[DFT (r2SCAN)] tetragonal Sr₂ZnMoO₆: electron Frohlich coupling = 3.70, electron polaron binding = 263 meV, electron polaron mass = 5.0 m_e, mean longitudinal polar phonon = 68 meV